Computed values

Q: What does DFT (PBE) give for Pt2Ge (P63/mmc)?
A: The unit-cell volume is 96.15 Å³ and the number of atoms in the cell is 6.

Task: estimate the SCAN result for RaCd2As2 (No. 164).
Answer: unit-cell volume (Z = 1) 142.6 Å³

Task: estimate the DFT (PBEsol) result for Ni4SiHf3 (No. 6).
Answer: unit-cell volume 116.8 Å³ and number of atoms in the cell 8

Task: estimate the DFT (r2SCAN) result for MnAlSi (No. 139).
Answer: unit-cell volume 160.5 Å³ and number of atoms in the cell 12